DFT results

CGe2Si5 (No. 156) | PBEsol | unit cell volume: 146.6 Å³ | number of formula units Z: 1 | volume per atom: 18.32 Å³
ZrTaCSn (No. 186) | PBEsol | unit-cell volume (Z = 2): 130.7 Å³ | volume per atom: 16.34 Å³
Ca5Zr3Ge6SiTeO28 (No. 6) | r2SCAN | volume of the conventional unit cell: 474.8 Å³ | number of atoms in the cell: 44
calcium cobalt nickel silicide CaCoNiSi2 (No. 82) | SevenNet-0 (machine-learned potential) | conventional cell volume (40 atoms): 606.8 Å³
barium silver selenide BaAg2Se2 (No. 141) | PET-OMat-S (machine-learned potential) | unit cell volume (Z = 4): 613.8 Å³
SbAsSe3 (No. 11) | r2SCAN+rVV10 | unit cell volume (Z = 2): 259.9 Å³ | volume per atom: 25.99 Å³
HoTeF (No. 164) | r2SCAN+rVV10 | unit-cell volume: 152.1 Å³ | number of atoms in the cell: 6
β-cristobalite silicon(IV) oxide (No. 122) | MACE-MPA-0 (machine-learned potential) | unit cell volume (12 atoms): 189.6 Å³